First-principles data

Compound & Space group & Case & Functional & Remark & Result \\
\hline
Ga₄SeS₃ & No. 12 & 2D form, 2L & rVV10 & - & cleavage energy Ecl 0.3 J/m^2 \\
In₆Ca₂BaO₁₂ & No. 174 & holes & r²SCAN with spin–orbit coupling & The holes are so heavy that they may hop rather than move in bands, which the calculation assumes & thermopower S with 1e+18 carriers/cm³ at 300 K 765 μV/K; thermopower S with 1e+19 carriers/cm³ at 300 K 566 μV/K; thermopower S with 1e+20 carriers/cm³ at 300 K 368 μV/K; thermopower S with 1e+21 carriers/cm³ at 300 K 172 μV/K \\
Ni₃Cs₂S₄ & No. 69 & - & DFT (r2SCAN) & - & E_above_hull 0.0 meV atom⁻¹; energy of cohesion 3.91 eV/atom; calculated density 4.28 g cm⁻³ \\
Ca₂BaSi₃O₉ & No. 2 & - & DFT (r2SCAN) & - & elastic tensor component C24 -4.4 GPa; elastic tensor component C25 5.8 GPa; elastic tensor component C26 2.0 GPa; elastic tensor component C34 -5.0 GPa; elastic tensor component C35 -4.3 GPa; elastic tensor component C36 1.5 GPa \\
GaSc₃O & No. 15 & - & BEEF-vdW & - & density of states within about 0.2 eV of the Fermi energy 0.491 states/eV per atom \\
SrNi4Sn2 & I4/mcm & - & DFT (PBEsol) & - & compression modulus 116 GPa \\
InGaZnO4 & P2/m & vacancy of O next to a vacancy of O, an ordered alloy & DFT (r2SCAN) & - & metastable (3+/2+) CTL above the VBM 0.54 eV; metastable (+/0) CTL above the VBM 1.54 eV \\
W₃B₂ & No. 127 & - & DFT (r2SCAN) & - & imaginary part of the interband dielectric function at 3 eV 13; imaginary part of the interband dielectric function at 5 eV 13 \\
AmCa₂SbO₆ & No. 7 & - & DFT (r2SCAN) & - & hole mass 4° off the a-axis 22 m_e; hole eff. mass (4° from ab-plane normal) 36 m_e \\
ZrSc₄P₅ & No. 71 & - & DFT (r2SCAN) & - & density of states at the Fermi level 0.19 per eV per atom \\
LuNiSb(110) on top of CuInS₂(110) & - & - & r²SCAN+rVV10 with HSE06 band edges & - & valence band offset ΔEv (positive if lower in CuInS₂) 0.813 eV; conduction band offset ΔEc (positive if lower in CuInS₂) -0.0311 eV \\
PtPdMo & No. 62 & - & DFT (r2SCAN) & - & formation enthalpy -0.3 eV/atom \\
PbTi3O7 & P21/m & - & DFT (r2SCAN) & - & magnetization M 0.0 μB per atom \\
NiFe2SiO6 & P-1 & - & r²SCAN+U & - & formation enthalpy -2.0 eV/atom \\
AmZnCl₄ & No. 88 & - & r²SCAN+rVV10 & - & magnetization M 0.0 μB per atom \\
Ca₇Si₂Bi₂ & No. 166 & temperature: 900, bands: hse06, carriers: holes, doping: 19 & strained cells' levels (r²SCAN, without spin-orbit coupling) & - & DP constant for holes 2.6 eV \\
NbTiEuNaO₆F & No. 74 & - & DFT (r2SCAN) & - & electron effective mass mn* (density of states) 3.9 m_e; electron effective density of states (Nc) at 300 K 1.9e+20 cm^-3; splitting between the lowest CB and the next like-spin CB 0.02 eV; opposite-spin CB edge relative to the overall CB minimum 2.87 eV; effective mass of holes 2.1 m_e; density of states effective mass of holes 2.6 m_e \\
BaZr2F10 & C2/c & - & DFT (r2SCAN) & - & electronic dielectric constant 2.32; ε_ion 5.73; real part of the refractive index 1.52; birefringence 0.011; optical reflectivity at photon energies below Eg 0.043; optical polarizability 14.6 Å³ per formula unit \\
Sn₇Pt₂La₃ & No. 65 & - & DFT (r2SCAN) & - & real permittivity ε′ at 633 nm -2.6; ε″(633 nm) 22 \\
In₄PtRuSr₂ & No. 38 & - & DFT (r2SCAN) & - & imaginary part of the interband dielectric function at 3 eV 11; imaginary part of the interband dielectric function at 5 eV 4.8 \\
Ag₂CoSc₈ & No. 12 & - & DFT (r2SCAN) & - & formation enthalpy -0.1 eV/atom \\
Mg₄Te₃S & No. 25 & electron transport & HSE06 with spin–orbit coupling & - & thermopower S with 1e+18 carriers/cm³ at 300 K -320 μV/K; thermopower S with 1e+19 carriers/cm³ at 300 K -141 μV/K; thermopower S with 1e+20 carriers/cm³ at 300 K -39 μV/K \\
pyrochlore europium stannate & - & T = 600 K & DFT (r2SCAN) & - & phonon frequency at 50% of cumulative κ_lat (grain size 100 nm) 63 1/cm; phonon frequency at 90% of cumulative κ_lat (grain size 100 nm) 228 1/cm \\
vanadyl phosphate (VO(PO₄)) & No. 85 & - & r²SCAN+rVV10 & - & elastic tensor component C16 9.7 GPa \\
Co₃HfSc₂ & No. 123 & - & DFT (r2SCAN) & - & atomic volume 16 Å³/atom \\
BiY₃Na₄S₈ & No. 166 & - & DFT (r2SCAN) & - & E_above_hull 1 meV atom⁻¹; energy of cohesion 4.49 eV/atom; calculated density 3.72 g cm⁻³; DFT+SOC formation energy -1.805 eV/atom \\
full-Heusler Fe₂TiGe & - & - & BEEF-vdW & - & minimum optical phonon frequency ω_min at the Γ point (imaginary modes negative) 237.5 1/cm \\
BaPdSn & P21/c & (001) surface, ending in Pd over BaSn & DFT (r2SCAN) & - & WF 3.2 eV \\
dysprosium oxymolybdate (Dy₂MoO₆) & No. 15 & - & r²SCAN+U & 4f levels left out & computed minimum direct energy gap 2.40 eV \\
KNa4FeO4 & Pbca & - & r²SCAN+U & - & magnetization M 0.0 μB per atom \\
CuPt₃Ca₂Si₄ & No. 115 & - & DFT (r2SCAN) & - & Drude plasma energy ħΩ_p 4.86 eV; square root of the mean-square Fermi velocity 6.43 ×10⁵ m/s; bulk resistivity × electron mean free path 13.8 ×10⁻¹⁶ Ω m²; ħω_p,min 2.79 eV; maximum plasma energy ħω_p 5.62 eV; ρλ along the most favorable axis 10.4 ×10⁻¹⁶ Ω m² \\
TlAlSn2F8 & P-1 & - & r²SCAN with spin–orbit coupling & - & Eg (r2SCAN+SOC) 3.38 eV \\